{"compound": "antifluorite Na2Se", "space_group": "Fm-3m", "method": "LDA", "unit-cell volume (Z = 4) [Å³]": 294.3}
{"compound": "Li4BaCu3F12", "space_group": "Im-3, No. 204", "method": "r²SCAN", "unit cell volume (Z = 2) [Å³]": 427.2}
{"compound": "Zr6CuO", "space_group": "P-1, No. 2", "method": "r²SCAN", "unit cell volume [Å³]": 153.8, "number of formula units Z": 1}
{"compound": "Fr2Na3I3Cl2", "space_group": "Cm", "method": "r²SCAN", "conventional cell volume [Å³]": 784.9, "number of atoms in the cell": 20}